{"compound": "NiN2O2F4", "space_group": "C2/m, monoclinic", "system": "start: HSE06", "method": "spin-polarised G0W0 from HSE06", "margin from the conduction edge up to the lowest empty d level by G0W0 from HSE06 [eV]": 4.11}